DFT results

We ran r²SCAN on CsTl2F3 (P-3m1) and found that its magnetic moment is 0.00 μB/formula unit. When ScVCu4Al2 (I41/amd) is calculated with r²SCAN, the magnetic moment is 0.00 μB/formula unit. When SrCa3Hf4O12 (Pm) is calculated with r2SCAN+rVV10, the magnetic moment is 0.00 μB/formula unit. When Fe2BiSb3F16 (Cm) is calculated with r²SCAN (remark: another spin order may be lower), the magnetic moment is 8.00 μB/formula unit. When NiP4 (P21/c) is calculated with r²SCAN, the magnetic moment is 0.00 μB/formula unit. We ran r2SCAN+U on LaFeO3 (Im-3) and found that its magnetic moment is 0.00 μB/formula unit. We ran r2SCAN+rVV10 on Be2BC (R-3m) and found that its magnetic moment is 0.00 μB/formula unit. We ran PBE on TaGeB (Cmcm) and found that its magnetic moment is 0.00 μB/formula unit. We ran r²SCAN on t-hafnium oxide and found that its magnetic moment is 0.00 μB/formula unit. When Na3Ta3W8N16 (R-3m) is calculated with r2SCAN+rVV10, the magnetic moment is 0.00 μB/formula unit. When CuAu-I-type MnPd is calculated with optB88-vdW (remark: not the ground state), the magnetic moment is 4.40 μB/formula unit. When NaGeOsO5 (C2/c) is calculated with r²SCAN, the magnetic moment is 0.00 μB/formula unit. When boric acid (P-1) is calculated with r2SCAN+rVV10, the magnetic moment is 0.00 μB/formula unit. When PdIn2O4 (Immm) is calculated with r2SCAN+rVV10, the magnetic moment is 0.00 μB/formula unit. When In2Al3As5 (Pmn21) is calculated with r2SCAN+rVV10, the magnetic moment is 0.00 μB/formula unit. When TaMnSb (F-43m) is calculated with r²SCAN, the magnetic moment is 1.00 μB/formula unit. We ran r²SCAN on Sr2NiN2 (I4/mmm) and found that its magnetic moment is 0.00 μB/formula unit. When ZnGa(CN2)N (P2221) is calculated with r2SCAN+rVV10, the magnetic moment is 0.00 μB/formula unit. We ran r²SCAN on KCuThS3 (Cmcm) and found that its magnetic moment is 0.00 μB/formula unit. When Nb4VSn2 (R-3m) is calculated with HSE06, the magnetic moment is 1.29 μB/formula unit. When Ba3ScRu2O9 (P-3m1) is calculated with TM, the magnetic moment is 0.00 μB/formula unit. When Co3RhBi4 (P-3m1) is calculated with r²SCAN, the magnetic moment is 4.7 μB/formula unit. We ran LDA on Pt2PbSn2 (P63/mmc) and found that its magnetic moment is 0.00 μB/formula unit. When CrO (Pmmn) is calculated with r2SCAN+U, the magnetic moment is 0.00 μB/formula unit. When clausthalite (lead selenide) is calculated with r²SCAN, the magnetic moment is 0.00 μB/formula unit. We ran r2SCANh on NaBiNb4O4F16 (C2) and found that its magnetic moment is 0.00 μB/formula unit. When LiCoO2 (Fd-3m) is calculated with r2SCAN+U, the magnetic moment is 0.00 μB/formula unit. We ran r2SCAN+U on K3Zn2FeF9 (C2/m) and found that its magnetic moment is 0.00 μB/formula unit. We ran BEEF-vdW on PtZrVTe6 (Cm) (remark: another spin order may be lower) and found that its magnetic moment is 1.46 μB/formula unit. When ScMnSi (Pnma) is calculated with HSE06 (remark: other calculations of this phase find no net moment), the magnetic moment is 3.86 μB/formula unit. We ran r²SCAN on Gd2MgAl2 (P4/mbm) and found that its magnetic moment is 0.00 μB/formula unit. We ran r²SCAN on MnHfN2 (I41/amd) and found that its magnetic moment is 4.5 μB/formula unit.